Rb₂AgGaF₆ (No. 225)
functional: HSE06
magnetic moment per formula unit: 0.00 μB

Re8CrFeSi6 (I-42m)
functional: TASK
remark: another spin order may be lower
magnetic moment: 3.74 μB per formula unit

PbSi₂O₅ (No. 5)
functional: r2SCAN
net magnetic moment: 0.00 μB/formula unit

Sc₆OsO₁₂ (No. 148)
functional: r2SCAN
net magnetisation per formula unit: 0.00 Bohr magnetons

Pb₁₅BiTe₁₆ (No. 229)
functional: HSEsol
magnetic moment: 0.00 μB per formula unit

Ca₄PrTb₃Al₄Te₁₆ (No. 2)
functional: r2SCAN+rVV10
remark: 4f moments left out
magnetic moment per formula unit: 0.00 μB

rock salt CrN (No. 225)
functional: HSE06
remark: not the ground state
magnetic moment per formula unit: 2.97 μB

Pd₄CuH₄ (No. 87)
functional: PBEsol
net magnetic moment: 0.00 μB/formula unit

CuCrPbO4 (C2/m)
functional: r2SCAN
total magnetic moment per formula unit: 0.00 μB

Zr₄NbGa₃ (No. 140)
functional: PBE
net moment per formula unit: 0.00 μB

HBO2 (Pna21)
functional: r2SCAN+rVV10
magnetic moment: 0.00 μB per formula unit

CuCrS₂ (No. 160)
functional: r2SCAN
total spin moment: 0.00 μB per formula unit

CrCTe (No. 31)
functional: AM05
remark: another spin order may be lower
total spin moment: 2.16 μB per formula unit

KMo₆S₁₂ (No. 2)
functional: r2SCAN
net magnetisation per formula unit: 0.00 Bohr magnetons

NaBa₂ReO₆ (No. 12)
functional: PBE
net magnetic moment: 0.00 μB per formula unit

Ca₇BeMn₈Te₈O₄₈ (No. 1)
functional: r2SCAN+U
remark: the magnetic order is undecided
total spin moment per formula unit: 0.00 μB

Al2GeO5 (Pnnm)
functional: r2SCAN+U
magnetic moment per formula unit: 0.00 μB

Mo₄CrMn₃ (No. 123)
functional: r2SCAN
remark: doubtful; another spin order may be lower
total magnetic moment per formula unit: 4.73 μB

Co2MnNiB2 (Fmm2)
functional: AM05
remark: another spin order may be lower
net moment per formula unit: 4.88 μB

Mn2AlIn3 (Fmmm)
functional: r2SCAN
remark: another spin order may be lower
total spin moment: 6.20 μB per formula unit

NH₄H₂PO₂ (No. 67)
functional: r2SCAN+D4
magnetic moment: 0.00 μB/formula unit

Ba2IrGa (Pmmn)
functional: r2SCAN
magnetic moment per formula unit: 0.00 μB

InS (No. 139)
functional: r2SCAN+rVV10
magnetic moment per formula unit: 0.00 μB

B1 YbAs
functional: r2SCAN
total spin moment: 0.00 μB/formula unit